{"formula": "SrOs2O6", "sg": "P-31m", "xc": "DFT (r2SCAN)", "unit-cell volume [Å³]": 125.0, "number of atoms in the cell": 9}
{"formula": "CrFe2Ga", "sg": "F-43m", "xc": "DFT (r2SCAN)", "unit-cell volume (16 atoms) [Å³]": 201.4, "volume per atom [Å³]": 12.59}
{"formula": "W6TeBr3Cl7", "sg": "R32", "xc": "r2SCAN+rVV10", "unit-cell volume (hexagonal axes, 102 atoms) [Å³]": 2758}
{"formula": "La2Cu5Au5", "sg": "Pmmm", "xc": "DFT (r2SCAN)", "unit-cell volume [Å³]": 220.9, "number of atoms in the cell": 12}
{"formula": "Ba2Zn2AsSbF2", "sg": "P4mm", "xc": "PET-MAD-S 1.6 (machine-learned potential)", "unit-cell volume [Å³]": 182.2, "number of atoms in the cell": 8, "volume per atom [Å³]": 22.78}
{"formula": "K2W3O9", "sg": "P-3m1", "xc": "DFT (PBEsol)", "unit-cell volume [Å³]": 175.9, "number of formula units Z": 1}
{"formula": "BeCO3", "sg": "P42/mbc", "xc": "DFT (r2SCAN)", "unit-cell volume (Z = 8) [Å³]": 411.2}
{"formula": "In3GaAs3Bi", "sg": "Amm2", "xc": "MACE-MPA-0 (machine-learned potential)", "unit-cell volume [Å³]": 494.5, "number of atoms in the cell": 16}
{"formula": "yttrium nickel borocarbide", "sg": "I4/mmm", "xc": "CHGNet 0.3.0 (machine-learned potential)", "unit-cell volume [Å³]": 130.3, "number of formula units Z": 2}
{"formula": "La2SnSi2", "sg": "P4/mbm", "xc": "r2SCAN+rVV10", "unit-cell volume (Z = 2) [Å³]": 253.5, "volume per atom [Å³]": 25.35}
{"formula": "FeCu4In", "sg": "F-43m", "xc": "PET-OMat-S (machine-learned potential)", "remark": "not the ground state", "unit-cell volume [Å³]": 328.6, "number of atoms in the cell": 24}
{"formula": "PbHgSe2", "sg": "P3m1", "xc": "PET-OMAD-S (machine-learned potential)", "unit-cell volume [Å³]": 133.1, "number of atoms in the cell": 4, "volume per atom [Å³]": 33.27}